Simulation summary

* Pt2PdAl (Fmmm): PBEsol+DMFT Sommerfeld coefficient γ 5.104 mJ/(mol K²)
* AgGa₅Ti₄ (P4/mmm, no. 123): r2SCAN convex hull distance ΔE_hull 53 meV atom⁻¹, atomization energy per atom 3.99 eV/atom, density of states at the Fermi energy 0.55 per eV per atom, unrenormalized Sommerfeld coefficient γ_0 12.9 mJ/(mol K²), mass density 6.88 g/cc
* Mn3TeO6 (R-3): r²SCAN+U phonon entropy S_ph(50 K) 11 J/(mol K), phonon entropy S_ph(100 K) 47 J/(mol K), phonon entropy S_ph(200 K) 131 J/(mol K), phonon entropy S_ph(298 K) 202 J/(mol K), phonon entropy S_ph(600 K) 353 J/(mol K), phonon entropy S_ph(1000 K) 475 J/(mol K)
* Cu₈Ga (I4/mmm, no. 139): r2SCAN convex hull distance ΔE_hull 5 meV atom⁻¹, atomization energy per atom 3.82 eV/atom, density of states at the Fermi energy 0.30 per eV per atom, unrenormalized Sommerfeld coefficient γ_0 6.48 mJ/(mol K²), mass density 9.08 g/cc
* Ag₂Cl₈PbRh (P1̄, no. 2): r²SCAN+rVV10 convex hull distance ΔE_hull 66 meV atom⁻¹, atomization energy per atom 3.03 eV/atom, density of states at the Fermi energy 0.42 per eV per atom, unrenormalized Sommerfeld coefficient γ_0 11.9 mJ/(mol K²), mass density 4.66 g/cc, ΔH_f (incl. SOC) -0.855 eV/atom
* LuNNiSi (P4/nmm, no. 129): PBEsol+DMFT Sommerfeld coefficient γ 4.120 mJ/(mol K²)
* CaSc₂Zn₉ (R3̄m, no. 166): r2SCAN convex hull distance ΔE_hull 0.0 meV atom⁻¹, atomization energy per atom 2.29 eV/atom, density of states at the Fermi energy 0.51 per eV per atom, unrenormalized Sommerfeld coefficient γ_0 14.5 mJ/(mol K²), mass density 5.94 g/cc
* Al4P2AsSb (I-4): r2SCAN lowest optical phonon frequency at Γ (imaginary shown as negative) 103.9 1/cm, isotropically averaged linear thermal expansion coefficient (TEC) at 300 K 3.758 ×10⁻⁶ K⁻¹, average Grüneisen parameter at 300 K 0.560, C_P(T = 300 K) 172.08 J/(mol K), 298.15 K entropy 197.28 J/(mol K)